- Al5CuTi in R3m: DFT (PBEsol) lattice parameter a 2.811 Å, c lattice constant 47.41 Å
- K2O in P42/mnm: SevenNet-l3i5 (machine-learned potential) (remark: without LO-TO splitting) top zone-centre optical mode 286 cm^-1
- Al4Ga3AuLa2 in P-4m2: r2SCAN meta-GGA reflection dip wavelength λ_dip 460 nm, reflectance at the dip 57 %
- PtRuNi6 in P4/mmm: r2SCAN meta-GGA heat of formation 0.01 eV atom⁻¹
- Au4AgMg2La in R-3m: r2SCAN meta-GGA lanthanum 5d occupation number per atom 2.2, normalized first moment of the occupied La 5d projected density of states about EF -2.44 eV, lanthanum 4f occupation number per atom 0.2, normalized first moment of the occupied La 4f projected density of states about EF -2.21 eV, silver 4d occupation number per atom 9.9, normalized first moment of the occupied Ag 4d projected density of states about EF -4.87 eV
- Y4SnAsSe2 in P2/m: r2SCAN+rVV10 ρ × λ (worst axis) 27.6 ×10⁻¹⁶ Ω m²
- Ag3AsS4 in Pmn21, applied [100]–[010] shear of +2.25%: DFT (PBEsol) E(ε) − E(0) 0.460 meV atom⁻¹, shear stress τ 0.302 GPa
- Hg3BeTe4 in P-4m2: SevenNet-0 (machine-learned potential) (remark: without LO-TO splitting) top zone-centre optical mode 416 cm^-1